DFT results

Task: estimate the r2SCAN + SOC result for Ca1 Co1 Y2 [P4/mmm].
Answer: mL(Co) with spins along the c direction 0.055 μB and orbital moment of Co for a-axis magnetisation 0.055 μB

Task: estimate the r2SCAN+rVV10 result for amorphous Al43Ti36Hf21 oxide (remark: a learned potential made the glass).
Answer: density 5.14 g/cm3

Task: estimate the r2SCAN meta-GGA result for Ge3 Rh4 Sr2 Zn1 [P-4m2].
Answer: bare Drude plasma energy 3.85 eV, unscreened plasma energy (minimum over polarisation directions) 3.08 eV, lowest plasmon frequency 13.81 eV, quasi-static Q_LSPR (−ε1/ε2) at 633 nm 0.23, total solar absorptance of an opaque surface 40 % and T_vis of a 10 nm film 29 %

Q: What does r2SCAN meta-GGA give for Cu1 O6 Pt1 W1 [Pc]?
A: The cell volume per atom is 10.9 Å³/atom.

Q: What does r2SCAN meta-GGA give for the (0001) surface of Nb2NiAl3 [P63/mmc] (ending in 3 Al over Nb)?
A: The E_vac − EF is 4.48 eV.

Q: What does r2SCAN meta-GGA give for Ag6 Ca1 Y2 [P6/mmm]?
A: The bare Drude plasma energy is 4.53 eV, the unscreened plasma energy (minimum over polarisation directions) is 3.52 eV, the lowest plasmon frequency is 9.72 eV, the quasi-static Q_LSPR (−ε1/ε2) at 633 nm is 1.2, the total solar absorptance of an opaque surface is 29 % and the T_vis of a 10 nm film is 42 %.

Task: estimate the r2SCAN meta-GGA result for As1 Cs1 H1 (0 1 0) [C2/m] (d_slab = 14.1 Å).
Answer: CBM depth below vacuum 1.99 eV

Q: What does r2SCAN meta-GGA give for Ir4 Ni1 Sc5 [P4/mmm]?
A: The net magnetic moment μ is 0.00 μB per atom.

Task: estimate the r2SCAN+rVV10 result for Ba1 Lu2 Se4 [Pnma].
Answer: Vzz(Ba) 3.79 ×10²¹ V/m², EFG asymmetry (Ba) 0.46, magnitude of the Ba quadrupole coupling constant 21.6 MHz and highest-frequency Ba NQR line 11.2 MHz

Task: estimate the r2SCAN meta-GGA result for Ca2Ni4SnGe3 [P-4m2].
Answer: formation enthalpy -0.49 eV/atom

Task: estimate the TM result for Ga1 In2 S1 Te2 [P4mm] (at a pressure of 3 GPa).
Answer: average DOS within approximately ±0.2 eV of the Fermi level 0.392 states/eV per atom

Task: estimate the r2SCAN meta-GGA result for Hf1 Mg1 Zn3 [Cmcm].
Answer: spectral width of the indefinite-permittivity range 0.00 eV and mean imaginary part of the interband dielectric function from 800 to 2500 nm 43

Task: estimate the r2SCAN+rVV10 with HSE06 band edges result for the Pd3Sn (110)/CuBSe2 (101) contact (remark: this method failed a lab check: a barrier's change between two metals on one substrate).
Answer: electron barrier height 1.65 eV and hole barrier height 0.69 eV

Task: estimate the r2SCAN meta-GGA result for F1 Lu3 O4 [C2/m] (temperature: 300).
Answer: Tr(κL)/3 of the isotopically pure material at 300 K (BTE, r2SCAN functional) 2.11 W m-1 K-1, four-phonon scattering fraction for heat-carrying modes at 300 K from the Boltzmann transport equation with r2SCAN 11.9 % and mean free path above which phonons carry half of the heat at 300 K (Boltzmann transport, r²SCAN) 13.0 nm

Q: What does r2SCAN meta-GGA give for Ca1 O6 Rh2 Te1 [R3]?
A: The 2p orbital population per O atom (occupied states) is 5.0 and the occupied O 2p band centre relative to the VBM is -4.50 eV.

Q: What does r2SCAN with HSE06 band edges give for F on S's site in Li2CdSiS4 [Pmn21] (site 4b at 0.22 0.83 0.88, in the growth that favours it most)?
A: The charge-state +1 formation energy (EF at the VB maximum) is -1.00 eV and the charge-state -1 formation energy (EF at the VB maximum) is 4.31 eV.

Q: What does r2SCAN meta-GGA give for Pd2 Y1 Zn10 [Fmmm]?
A: The formation enthalpy is -0.32 eV/atom.

Q: What does r2SCAN meta-GGA give for Ca2Si3 [Cmcm]?
A: The absorptive part of the interband relative permittivity at 0.5 eV is 43, the absorptive part of the interband relative permittivity at 0.75 eV is 32, the absorptive part of the interband relative permittivity at 1 eV is 30, the absorptive part of the interband relative permittivity at 1.25 eV is 23, the absorptive part of the interband relative permittivity at 1.5 eV is 12 and the absorptive part of the interband relative permittivity at 2 eV is 5.0.

Q: What does r2SCAN shifted to the HSE06 gap give for Cu1 F4 Na1 [Cmc21]?
A: The a-axis refractive index at 589 nm is 1.95, the refractive index at 589 nm for light polarized along b is 1.77 and the refractive index along the c axis at 589 nm is 1.78.

Task: estimate the r2SCAN + SOC result for holes in La2 O1 S2 [P21/c].
Answer: 900 K Seebeck coefficient when doped to 1e+18 carriers per cubic centimeter 715 μV/K, 900 K Seebeck coefficient when doped to 1e+19 carriers per cubic centimeter 517 μV/K, 900 K Seebeck coefficient when doped to 1e+20 carriers per cubic centimeter 319 μV/K and 900 K Seebeck coefficient when doped to 1e+21 carriers per cubic centimeter 133 μV/K

Q: What does HSE06+D3 give for F [R-3m] (at 1 GPa) (remark: doubtful: two programs disagree under rVV10)?
A: The theoretical band-gap energy is 5.89 eV.

Task: estimate the SevenNet-l3i5 (machine-learned potential) result for Co1 In1 Mn2 N1 [P4/mmm].
Answer: Voigt–Reuss–Hill shear modulus 56.66 GPa, E_Hill 152.9 GPa, stiffness matrix element C11 328.8 GPa, stiffness matrix element C12 164.5 GPa, stiffness matrix element C13 72.37 GPa and stiffness matrix element C33 276.0 GPa

Q: What does r2SCAN+rVV10 give for Hf0.95Ta0.05Ox glass (remark: a learned potential made the glass)?
A: The density is 9.338 g/cm3, the elastic modulus is 140.347 GPa, the mean coordination of the cations is 6.348, the average bond length d_avg is 2.097 Å and the formation energy is -3.684 eV/atom.

Q: What does r2SCAN meta-GGA give for Ba1 Ga3 In1 [I4mm]?
A: The bare Drude plasma energy is 4.94 eV, the unscreened plasma energy (minimum over polarisation directions) is 3.62 eV, the lowest plasmon frequency is 11.43 eV, the quasi-static Q_LSPR (−ε1/ε2) at 633 nm is 0.09, the total solar absorptance of an opaque surface is 38 % and the T_vis of a 10 nm film is 19 %.